First-principles data

Q: What does revTPSS give for Sr2Si5N8 in Pmn21, no. 31?
A: The conventional cell volume (Z = 2) is 366.6 Å³.

Q: What does DFT-r2SCAN give for Re5Al8 in I4/m, no. 87?
A: The conventional cell volume is 373.1 Å³, the number of atoms in the cell is 26 and the volume per atom is 14.35 Å³.

Task: estimate the r²SCAN+rVV10 result for Na3ScCl6 in P21/c.
Answer: conventional cell volume 457.2 Å³, number of atoms in the cell 20 and volume per atom 22.86 Å³

Task: estimate the DFT-r2SCAN result for LaTi2InC in P4/mmm, no. 123.
Answer: conventional cell volume 100.4 Å³ and number of atoms in the cell 5

Task: estimate the DFT-PBEsol result for Mn2SSe in P3m1, no. 156 (remark: not the ground state).
Answer: conventional cell volume 91.66 Å³ and number of formula units Z 1

Task: estimate the r²SCAN+rVV10 result for IrTeI in P3m1, no. 156.
Answer: conventional cell volume (Z = 1) 83.70 Å³

Task: estimate the DFT-PBEsol result for UPt4B in P6/mmm, no. 191.
Answer: conventional cell volume 189.9 Å³ and number of formula units Z 2

Task: estimate the PBE0 result for NdZr15O32 in P1, no. 1.
Answer: conventional cell volume 574.6 Å³, number of atoms in the cell 48 and volume per atom 11.97 Å³